GdCu3O3 (P-4); r²SCAN; magnetic moment per atom 0.00 μ_B/atom
Ga4BiAs3 (Amm2), electron carriers; HSE06 with spin–orbit coupling; maximum PF/τ at 300 K 4.0 ×10¹⁰ W/(m K² s); maximum PF/τ at 600 K 16 ×10¹⁰ W/(m K² s); maximum PF/τ at 900 K 35 ×10¹⁰ W/(m K² s)
CaAlAsO (P6_3mc); SevenNet-l3i5 (machine-learned potential); ΔHf -1.79 eV atom⁻¹
Ru2CoSn (F-43m); PBEsol; D_calc 10.95 g cm⁻³; mean NN distance 2.655 Å; unit-cell parameter a 6.130 Å; average Ru-site bond length (8 nearest neighbors) 2.655 Å